compound & space group & system & functional & remark & result \\
\hline
Zr2TeSe & P21/c & 2 + 2 superlattice & PET-OMAD-S (machine-learned potential) & - & bulk modulus B 98 GPa \\
Ba$_{2}$Ag$_{6}$AuZn & #12 & - & r²SCAN & - & optical reflectivity R at 450 nm 58 %; optical reflectivity R at 550 nm 65 %; optical reflectivity R at 633 nm 67 %; optical reflectivity R at 650 nm 68 % \\
GaAl$_{3}$SeTe$_{5}$ & #6 & - & r2SCAN+rVV10 & without LO-TO splitting & maximum zone-center phonon frequency (no LO-TO splitting) 421 cm-1 \\
C$_{26}$H$_{26}$N$_{2}$O$_{3}$S & #1 & - & r2SCAN+rVV10 shifted to the HSE06 gap & - & direct optical absorption onset E$_{onset}$ at 10 μm⁻¹ 2.30 eV; linear absorption coefficient (direct transitions, 589 nm) 0.00 per μm \\
CaRhPdAl$_{5}$ & #44 & - & r²SCAN & - & V$_{zz}$ at the Ca nucleus 3.24 ×10²¹ V/m²; η$_{Q}$(Ca) 0.22; unsigned quadrupole coupling constant (QCC) of Ca 3.20 MHz; highest-frequency Ca NQR line 0.681 MHz; V$_{zz}$ at the Rh nucleus 3.32 ×10²¹ V/m²; η$_{Q}$(Rh) 0.28 \\
MgSc$_{2}$O$_{4}$ & #64 & - & mBJ & - & calculated band gap 4.80 eV \\
ordered Cd$_{0.5}$Zn$_{0.5}$Te & #160 & biaxial ε$_{∥}$ = -2%, (0001) plane & GGA-PBEsol & without LO-TO splitting & maximum zone-center phonon frequency (no LO-TO splitting) 181 cm-1 \\
arsenene monolayer on a Hf(0001) electrode & - & - & r2SCAN+rVV10 with HSE06 band edges & the sheet didn't stay whole; this method failed a lab check: a barrier's change between two contacts, against spectra & electron Schottky barrier 1.181 eV; hole Schottky barrier 0.924 eV \\